DFT results

| compound | space group | theory | result |
|---|---|---|---|
| rhombohedral Ir3Au2 | R-3m, No. 166 | PET-OMat-S (machine-learned potential) | unit-cell volume (hexagonal axes) 236.6 Å³; number of formula units Z 3 |
| TaS | P63/mmc | r2SCAN | unit-cell volume (Z = 2) 61.15 Å³; volume per atom 15.29 Å³ |